{"formula": "V4AuC2S", "sg": "P-6m2", "xc": "MACE-MPA-0 (machine-learned potential)", "formation energy [eV/atom]": -0.59}
{"formula": "KYGeS3", "sg": "P21/m", "xc": "r2SCAN+rVV10", "hole mass (along b) [m_e]": 0.39, "hole mass (at 3° from [101]) [m_e]": 2.3, "hole mass (at 13° from [10−1]) [m_e]": 26}
{"formula": "ThNi2Al3", "sg": "P6/mmm", "xc": "r2SCAN meta-GGA", "electrons per atom (filled shells, Th 6d)": 3.0, "band centre from the Fermi level (filled shells, Th 6d) [eV]": -2.47, "electrons per atom (filled shells, Th 5f)": 0.5, "band centre from the Fermi level (filled shells, Th 5f) [eV]": -1.68, "electrons per atom (filled shells, Ni 3d)": 8.9, "band centre from the Fermi level (filled shells, Ni 3d) [eV]": -1.97}
{"formula": "Sr(XeF2)3(PF6)2 (001) surface", "sg": "C2/m", "case": "F termination above F (out of Xe2F), F2P, F, F, 2 F, 2 Xe (out of Xe2F), 2 F, Sr and 2 F, from the bulk band edges", "xc": "r2SCAN+rVV10", "surface electron affinity [eV]": 7.03}
{"formula": "rhombohedral ScAlCO (01-12)/NaCl-type NaH (100) interface", "xc": "r2SCAN+rVV10 with HSE06 band edges", "valence offset (film less substrate) [eV]": 2.38, "conduction offset (film less substrate) [eV]": -1.35}
{"formula": "CaPdAgSi2", "sg": "I-4m2", "xc": "GGA-PBEsol", "lowest optical phonon at the zone centre (negative if imaginary) [cm⁻¹]": 108.3}
{"formula": "3R-LiTiS2", "sg": "R-3m", "xc": "r2SCAN meta-GGA", "elastic constant (C11) [GPa]": 154, "elastic constant (C12) [GPa]": 33.5, "elastic constant (C13) [GPa]": 30.3, "elastic constant (C33) [GPa]": 108, "elastic constant (C44) [GPa]": 35.3, "elastic constant (C14) [GPa]": 4.6}
{"formula": "InAl3AsSb3", "sg": "Amm2", "xc": "r2SCAN meta-GGA", "lowest optical phonon at the zone centre (negative if imaginary) [cm⁻¹]": 48.01}
{"formula": "LaMgRhGe2", "sg": "I-4m2", "xc": "r2SCAN meta-GGA", "volume [Å³/atom]": 19.8}
{"formula": "Yb2BiO2(AsO4)", "sg": "Cmc21", "xc": "r2SCAN meta-GGA", "volume [Å³/atom]": 14.8}
{"formula": "Co8O2(TeO6)(AsO4)2", "sg": "P21/c", "xc": "r2SCAN+U", "largest spin moment within a sphere [μB]": 2.60, "best other order less best altermagnet [meV per magnetic atom]": -1.8}
{"formula": "NiCu4", "sg": "I4/m", "case": "+2.4% equibiaxial strain in (001)", "xc": "PET-OMAD-S (machine-learned potential)", "volume [Å³/atom]": 11.2}
{"formula": "K3FeTe2O9", "sg": "P-3m1", "xc": "HSE06 hybrid DFT", "sizes of the largest moments within atomic spheres (Fe) [μB]": 4.07}
{"formula": "LiMnPO4", "sg": "Cmcm", "case": "(010) surface, ending in half a plane of O over Li", "xc": "r2SCAN+U", "surface energy [J/m2]": 0.75}
{"formula": "Ir3NiCu2", "sg": "P4mm", "xc": "PET-OMat-S (machine-learned potential)", "formation energy [eV/atom]": 0.07}
{"formula": "VTa2Nb2", "sg": "C2/m", "xc": "GGA-PBEsol", "lowest optical phonon at the zone centre (negative if imaginary) [cm⁻¹]": 85.64}
{"formula": "AgCo3Ru4O12 (310) surface", "sg": "Im-3", "xc": "r2SCAN meta-GGA", "surface energy [J/m2]": 1.60}
{"formula": "BaLa2PtO5", "sg": "P4/mbm", "case": "interstitial H", "xc": "r2SCAN with HSE06 band edges", "emission width at 300 K (hole capture at charge -1) [eV]": 0.64}
{"formula": "Y5Ge3 on top of Si (111)", "xc": "r2SCAN with HSE06 band edges", "electron barrier [eV]": 0.33, "hole barrier [eV]": 0.78}
{"formula": "FeGa3", "sg": "P42/mnm", "xc": "r2SCAN meta-GGA", "bulk modulus [GPa]": 118}
{"formula": "BaCuAsS4", "sg": "I-4", "xc": "HSE06 hybrid DFT", "calculated least direct gap [eV]": 2.07, "calculated band gap with spin-orbit coupling [eV]": 2.07}
{"formula": "CsAuZnTe2", "sg": "Cmme", "xc": "GGA-PBEsol", "static dielectric constant": 12.7}
{"formula": "La2IrCu", "sg": "P21/m", "xc": "r2SCAN meta-GGA", "interband ε2 (3 eV)": 14, "interband ε2 (5 eV)": 8.4}
{"formula": "α-SrCN2", "sg": "Pnma", "case": "Li atom occupying a Sr lattice site (LiSr), growth conditions giving the lowest defect formation energy", "xc": "r2SCAN with HSE06 band edges", "remark": "further charges may be stable", "formation energy with Fermi level at valence band top (charge 0) [eV]": 2.95, "formation energy with Fermi level at valence band top (charge -1) [eV]": 4.31}